Calculated properties

crystal & space group & theory & magnetic moment [μB per formula unit] \\
\hline
tetragonal LaAgCd$_{10}$ & I4$_1$/amd & r²SCAN & 0.00 \\